Calculated properties

r²SCAN gives monoclinic yttrium scandium aluminum nitride (YScAl2N4) in P2/m (+1.2% biaxial strain in the (001) plane) a maximum first-shell bond length around nitrogen of 2.327 Å and an out-of-plane strain normal to (001) of -0.466 %.

r2SCAN+U predicts that Ba 3d5/2 core-level photoemission in rhombohedral barium nickel oxide (Ba6Ni5O15) in R32 has a VBM-referenced binding energy (BE) of 776.91 eV.

r2SCAN+rVV10 gives monoclinic La4SiAsS2 in P2/m a modulus of rigidity (G) of 42.9 GPa, an elastic modulus of 108 GPa, a Poisson's ratio ν of 0.25, a mass density of 5.41 g/cm³, a modulus of hydrostatic compression of 72.9 GPa and a universal elastic anisotropy index of 1.1.

r2SCAN+rVV10 shifted to the HSE06 gap predicts that tetragonal barium hafnium sulfide (Ba2HfS4) in I4/mmm has an ordinary refractive index at 589 nm of 2.69 and a n (E ∥ c, λ = 589 nm) of 2.65.